Simulation summary

Crystal; Space group; Theory; E_form [eV atom⁻¹]
In3GaSb4; Pm; PET-MAD-S 1.6+D3(BJ) (machine-learned potential); -0.18